Computed values

With MS-PBEl, we obtain for the point defect Ga_{Mg}⁰ in Ga₈AgMg₂ (P4/mmm) (supercell size: 33 atoms, reference: pure elements) (remark: doubtful: it includes the strain energy of another functional's geometry) a defect formation enthalpy ΔHf of 0.64 eV.
Calculations on the point defect V_{Cu}⁰ in GaCd₂CuTe₄ (Pmn2₁) (Cu-rich conditions) with DFT-r2SCAN yield a defect formation enthalpy ΔHf of 0.37 eV.
With DFT-r2SCAN, we obtain for the point defect Znᵢ⁰ in Zn₆Pd₃La₂ (P31m) (supercell size: 33 atoms, reference: pure elements) a defect formation enthalpy ΔHf of 0.74 eV.
With r²SCAN-L, we obtain for a neutral P interstitial in BaPt2P2 (I4/mmm) (25-atom cell, from the pure elements) (remark: doubtful: it includes the strain energy of another functional's geometry) a defect formation enthalpy ΔHf of 1.69 eV.
Calculations on a neutral O vacancy (site 2 of 4) in Ti3GeO8 (P2) (24-atom cell, from the pure elements) with MACE-MPA-0 (machine-learned potential) yield a defect formation enthalpy ΔHf of 4.44 eV.
Calculations on the point defect V_{Y}⁰ in lanthanum yttrium oxide (P6̄m2) (supercell size: 30 atoms, reference: pure elements) with MS-PBEl (remark: doubtful: it includes the strain energy of another functional's geometry) yield a defect formation enthalpy ΔHf of 11.72 eV.
Calculations on the point defect V_{Si}⁰ in BiLiSiO₄ (Pna2₁) (Si-rich conditions) with DFT-r2SCAN yield a defect formation enthalpy ΔHf of 11.68 eV.
With DFT-PBEsol, we obtain for the point defect V_{Si}⁰ (next to 1 Ge, 2 Si and 1 Sn) in Si₄GeSn₃ (Cmm2) (supercell size: 32 atoms, reference: pure elements) a defect formation enthalpy ΔHf of 1.09 eV.
With SevenNet-0 (machine-learned potential), we obtain for the point defect V_{O}⁰ (next to 2 Al and 1 Sn) in SnAl₂O₅ (Cmcm) (supercell size: 48 atoms, reference: pure elements) a defect formation enthalpy ΔHf of 3.79 eV.
With DFT-r2SCAN, we obtain for the point defect V_{Si}⁰ in Ti₄GeSi₇ (P1̄) (2i, frac. coords. 0.17 0.62 0.78, μ_Si at the Si-rich limit) a defect formation enthalpy ΔHf of 0.55 eV.
Calculations on the point defect Ga_{Zn}⁰ in GaZnCa₆ (I4/mmm) (supercell size: 32 atoms, reference: pure elements) with DFT-PBEsol (remark: doubtful: it relaxed to a cell whose proportions differ from the given one's by over 8%) yield a defect formation enthalpy ΔHf of -0.44 eV.
Calculations on the point defect Agᵢ⁰ in AuAgS₂ (C2/m) (supercell size: 36 atoms, reference: pure elements) with DFT-PBEsol (remark: doubtful: it relaxed to a cell whose proportions differ from the given one's by over 8%) yield a defect formation enthalpy ΔHf of 0.41 eV.
With DFT-r2SCAN, we obtain for the point defect V_{Co}⁰ in Co₇Fe (Fmmm) (Wyckoff position 16j (0.25, 0.25, 0.13), Co-rich limit) a defect formation enthalpy ΔHf of 1.78 eV.
Calculations on the point defect La_{Ba}⁰ in BiLaBa (I4/mmm) (supercell size: 30 atoms, reference: pure elements) with r²SCAN+SOC (remark: doubtful: it includes the strain energy of another functional's geometry) yield a defect formation enthalpy ΔHf of 0.59 eV.
With DFT-r2SCAN, we obtain for the point defect Ru_{Pd}⁰ in GaPdRuZr (I4̄m2) (supercell size: 32 atoms, reference: pure elements) a defect formation enthalpy ΔHf of 0.18 eV.
Calculations on a neutral Te vacancy (site 5 of 5) in La4BiTe7 (P-4m2) (24-atom cell, from the pure elements) with MACE-MPA-0 (machine-learned potential) yield a defect formation enthalpy ΔHf of 3.08 eV.